Computed values

CaCuN in P42/mmc, no. 131, S_N, in the growth that favours it most / r2SCAN with HSE06 band edges (remark: further charges may be stable) / defect formation energy at the valence band maximum (q = +1) 1.54 eV / defect formation energy at the valence band maximum (q = 0) 2.91 eV
GeSeS in P21/c, no. 14, S_Ge, in the growth that favours it most / r2SCAN+rVV10 with HSE06 band edges (remark: further charges may be stable) / defect formation energy at the valence band maximum (q = +2) 0.54 eV / defect formation energy at the valence band maximum (q = +1) 1.29 eV / defect formation energy at the valence band maximum (q = 0) 2.05 eV
scheelite-type SrMoO4, N_O, in the growth that favours it most / r2SCAN with HSE06 band edges (remark: further charges may be stable) / defect formation energy at the valence band maximum (q = +3) -2.17 eV / defect formation energy at the valence band maximum (q = +2) -0.79 eV / defect formation energy at the valence band maximum (q = +1) 0.92 eV / defect formation energy at the valence band maximum (q = 0) 2.63 eV / defect formation energy at the valence band maximum (q = -1) 5.09 eV
AlPS4 in P-42c, no. 112, S_Al, in the growth that favours it most / r2SCAN+rVV10 with HSE06 band edges / defect formation energy at the valence band maximum (q = +1) 0.90 eV / defect formation energy at the valence band maximum (q = 0) 1.43 eV / defect formation energy at the valence band maximum (q = -1) 2.93 eV